DFT results

Cr4MnAl (P4/mmm); r²SCAN; relative change in magnetic moment per unit volumetric strain, (dM/M)/(dV/V) 1.63; B 78.3 GPa
La2Mn2Si2N (C2/m); r²SCAN; relative change in magnetic moment per unit volumetric strain, (dM/M)/(dV/V) 0.71; B 84.9 GPa
Cr2Al (I4/mmm); r²SCAN; relative change in magnetic moment per unit volumetric strain, (dM/M)/(dV/V) 1.62; B 117 GPa
PdV3S6 (P-1); r²SCAN; relative change in magnetic moment per unit volumetric strain, (dM/M)/(dV/V) 0.92; B 61.6 GPa
VNi5 (C2/m); r²SCAN; relative change in magnetic moment per unit volumetric strain, (dM/M)/(dV/V) 17.8; B 229 GPa
Ba2Gd2Co4O11 (P2/m); r2SCAN+U; relative change in magnetic moment per unit volumetric strain, (dM/M)/(dV/V) 0.10; B 148 GPa
Zr6RhCu5 (Cmmm); r²SCAN; relative change in magnetic moment per unit volumetric strain, (dM/M)/(dV/V) 4.34; B 131 GPa
Sc7Si2Te2 (Imm2); r²SCAN; relative change in magnetic moment per unit volumetric strain, (dM/M)/(dV/V) 1.65; B 78.0 GPa
quadruple perovskite EuCu3Mn4O12; r2SCAN+U; relative change in magnetic moment per unit volumetric strain, (dM/M)/(dV/V) 0.59; B 214 GPa
Hf3RuCu2 (P4/mmm); r²SCAN; relative change in magnetic moment per unit volumetric strain, (dM/M)/(dV/V) 0.56; B 158 GPa
Zr2CrAl3 (P63/mmc); r²SCAN; relative change in magnetic moment per unit volumetric strain, (dM/M)/(dV/V) 0.75; B 115 GPa
Ba3Sc2ZrO9 (P-3m1); r²SCAN; relative change in magnetic moment per unit volumetric strain, (dM/M)/(dV/V) 0.33; B 136 GPa
LaCoGa3 (I4mm); r²SCAN; relative change in magnetic moment per unit volumetric strain, (dM/M)/(dV/V) 1.15; B 84.9 GPa
Y4Sc (I4/mmm); r²SCAN; relative change in magnetic moment per unit volumetric strain, (dM/M)/(dV/V) 0.44; B 41.3 GPa
CoNi2Pt4Cu (P4mm); r²SCAN; relative change in magnetic moment per unit volumetric strain, (dM/M)/(dV/V) 0.61; B 224 GPa
MgMnZn4 (F-43m); r²SCAN; relative change in magnetic moment per unit volumetric strain, (dM/M)/(dV/V) 0.37; B 84.6 GPa
Cu3Fe4(PO4)6 (P-1); r2SCAN+U; relative change in magnetic moment per unit volumetric strain, (dM/M)/(dV/V) 0.04; B 113 GPa
Sr7Os4O19 (C2/m); r²SCAN; relative change in magnetic moment per unit volumetric strain, (dM/M)/(dV/V) 0.39; B 113 GPa
Sc3NiIr2 (P-3m1); r²SCAN; relative change in magnetic moment per unit volumetric strain, (dM/M)/(dV/V) 4.90; B 154 GPa
CeNiIn (P-62m); r²SCAN; relative change in magnetic moment per unit volumetric strain, (dM/M)/(dV/V) 2.28; B 74.9 GPa
TiTaNbW (Cmm2); r²SCAN; relative change in magnetic moment per unit volumetric strain, (dM/M)/(dV/V) 4.52; B 182 GPa
Gd(SO4)Cl (P2_1/c); r²SCAN; relative change in magnetic moment per unit volumetric strain, (dM/M)/(dV/V) 0.00; B 63.5 GPa
NiRhIrPd (P4mm); r²SCAN; relative change in magnetic moment per unit volumetric strain, (dM/M)/(dV/V) 4.37; B 241 GPa
ZrFe4Ga (F-43m); r²SCAN; relative change in magnetic moment per unit volumetric strain, (dM/M)/(dV/V) 1.69; B 106 GPa